* Cu4Sc2YGe4 in Immm, #71: DFT-r2SCAN states at the Fermi level 0.19 per eV per atom
* Nb2LiPo4OCl10 in P1, #1: r2SCAN+rVV10 states at the Fermi level 0.33 per eV per atom
* CdHg2Te2Se in Cmc2_1, #36: r2SCAN+rVV10 states at the Fermi level 0.001 per eV per atom
* AlNi14Mn in P4/mmm, #123: DFT-r2SCAN states at the Fermi level 1.13 per eV per atom
* TaCrS4 in P2/m, #10: r2SCAN+rVV10 states at the Fermi level 0.045 per eV per atom
* Sc5Zr5As6 in Amm2: DFT-r2SCAN states at the Fermi level 0.45 per eV per atom
* Ga6ScY in P4/mmm, #123: DFT-r2SCAN states at the Fermi level 0.43 per eV per atom
* YMg14Mn in Amm2: DFT-r2SCAN states at the Fermi level 0.47 per eV per atom